First-principles data

Crystal & Space group & System & Theory & Remark & Result \\
\hline
Sr3Ge2N2 & P21/m, monoclinic & electron transport & HSE06+SOC & - & S at carrier concentration 1e+18 cm⁻³ and T = 600 K -5 uV/K; S at carrier concentration 1e+19 cm⁻³ and T = 600 K -5 uV/K; S at carrier concentration 1e+20 cm⁻³ and T = 600 K -5 uV/K; S at carrier concentration 1e+21 cm⁻³ and T = 600 K -3 uV/K \\
ScIn3S6 & R3, rhombohedral & holes in the valence band & HSE06+SOC & - & S at carrier concentration 1e+18 cm⁻³ and T = 600 K 739 uV/K; S at carrier concentration 1e+19 cm⁻³ and T = 600 K 541 uV/K; S at carrier concentration 1e+20 cm⁻³ and T = 600 K 345 uV/K; S at carrier concentration 1e+21 cm⁻³ and T = 600 K 165 uV/K \\
LiYSe2 & R-3m & holes & r²SCAN+SOC & - & S at carrier concentration 1e+18 cm⁻³ and T = 600 K 616 uV/K; S at carrier concentration 1e+19 cm⁻³ and T = 600 K 418 uV/K; S at carrier concentration 1e+20 cm⁻³ and T = 600 K 229 uV/K; S at carrier concentration 1e+21 cm⁻³ and T = 600 K 83 uV/K \\
RhP3 & Im-3, cubic & holes in the valence band & HSE06+SOC & - & S at carrier concentration 1e+18 cm⁻³ and T = 600 K -1 uV/K; S at carrier concentration 1e+19 cm⁻³ and T = 600 K 9 uV/K; S at carrier concentration 1e+20 cm⁻³ and T = 600 K 45 uV/K \\
RbPbPS4 & P212121, orthorhombic & electron transport & HSE06+SOC & - & S at carrier concentration 1e+18 cm⁻³ and T = 600 K -628 uV/K; S at carrier concentration 1e+19 cm⁻³ and T = 600 K -430 uV/K; S at carrier concentration 1e+20 cm⁻³ and T = 600 K -235 uV/K; S at carrier concentration 1e+21 cm⁻³ and T = 600 K -84 uV/K \\
KCd(CO3)F & P-6c2, hexagonal & holes in the valence band & r²SCAN+SOC & The holes are so heavy that they may hop rather than move in bands, which the calculation assumes & S at carrier concentration 1e+18 cm⁻³ and T = 600 K 860 uV/K; S at carrier concentration 1e+19 cm⁻³ and T = 600 K 661 uV/K; S at carrier concentration 1e+20 cm⁻³ and T = 600 K 462 uV/K; S at carrier concentration 1e+21 cm⁻³ and T = 600 K 262 uV/K \\
monoclinic RbH2PO4 & P21/m, monoclinic & holes in the valence band & HSE06+SOC & The holes are so heavy that they may hop rather than move in bands, which the calculation assumes & S at carrier concentration 1e+18 cm⁻³ and T = 600 K 774 uV/K; S at carrier concentration 1e+19 cm⁻³ and T = 600 K 576 uV/K; S at carrier concentration 1e+20 cm⁻³ and T = 600 K 378 uV/K; S at carrier concentration 1e+21 cm⁻³ and T = 600 K 182 uV/K \\
CuIn5Se4S4 & P-42m, tetragonal & holes in the valence band & HSE06+SOC & - & S at carrier concentration 1e+18 cm⁻³ and T = 600 K 764 uV/K; S at carrier concentration 1e+19 cm⁻³ and T = 600 K 566 uV/K; S at carrier concentration 1e+20 cm⁻³ and T = 600 K 370 uV/K; S at carrier concentration 1e+21 cm⁻³ and T = 600 K 184 uV/K \\